Computed values

| compound | space group | functional | remark | total spin moment [μB per formula unit] |
|---|---|---|---|---|
| Cu2TeBr6 | R-3 | r2SCAN+rVV10 | - | 0.00 |
| cadmium indium tin phosphide CdIn6SnP8 | F-43m | r2SCAN+rVV10 | - | 0.00 |
| Co5Si3 | Cmmm | r2SCAN-L | other calculations of this phase find no net moment | 0.99 |
| Au4MnTe4 | I-42m | HSE03 | another spin order may be lower | 4.11 |
| Ti3Te2 | I4/mmm | GGA-PBEsol | - | 0.00 |
| bismuth uranium nitride BiU2N2 | I4/mmm | r²SCAN | - | 3.07 |
| aluminum hafnium oxide AlHf2O3 | Pmmn | r²SCAN | - | 0.00 |
| Ag2CdSn3Se2S6 | R-3m | r2SCAN+rVV10 | - | 0.00 |
| iron lead tantalum oxide FePb2TaO6 | I4/m | PBEsol+SOC | not the ground state | 4.99 |
| Ba5(BO3)3Br | P21 | r2SCAN+rVV10 | - | 0.00 |
| ThIBr | R3m | r2SCAN+D4 | - | 0.00 |
| iron zirconium fluoride FeZrF7 | C2/c | r2SCAN+U+rVV10 | - | 0.00 |
| Ti2Pb3C3Sn2 | P3m1 | GGA-PBE | another spin order may be lower | 2.37 |
| Mn-Co-Fe compound MnCo2Fe3 | P-3m1 | GGA-PBEsol | - | 12.42 |
| CaNi3Mn4O12 | Im-3 | r2SCAN+U | - | 6.0 |
| Fe-Zn-Ga compound FeZn6Ga6 | C2/m | r²SCAN | another spin order may be lower | 1.56 |
| lithium scandium selenide LiScSe2 | P3m1 | r2SCAN+rVV10 | - | 0.00 |
| Ce-Cu-Sn compound CeCu2Sn2 | I4/mmm | GGA-PBEsol | another spin order may be lower | 0.75 |
| CoFePdNi | P2/m | WC | another spin order may be lower | 5.55 |
| AgCu2PSe4 | I-42m | r2SCAN+rVV10 | - | 0.00 |
| iron cobalt boride FeCoB2 | Pmn21 | r²SCAN | - | 1.27 |
| Rb2CaSnF6 | R-3 | r²SCAN | - | 0.00 |
| MgNi2O3 | Immm | N12 | other calculations of this phase find no net moment | 3.77 |
| RbTiOSe | Pmm2 | r²SCAN | another spin order may be lower | 1.0 |
| Co-Ni-Sn compound CoNi2Sn4 | C2/m | GGA-PBEsol | - | 0.00 |
| VOCl | Pmmn | rVV10 | other calculations of this phase find no net moment | 2.00 |
| Ba2CuHgO4 | P4/mmm | HSE | - | 0.00 |
| beta-iron monoboride | Pnma | GGA-PBEsol | - | 1.13 |
| Fe-Co-Ga compound FeCo5Ga2 | I4/mmm | r²SCAN | - | 11.00 |
| calcium aluminum arsenide CaAl2As2 | P63/mmc | r²SCAN | - | 0.00 |
| lanthanum nickel germanide La12Ni6Ge | Im-3 | r²SCAN | - | 0.00 |
| NiPd6Ga | Cmmm | r²SCAN | - | 0.00 |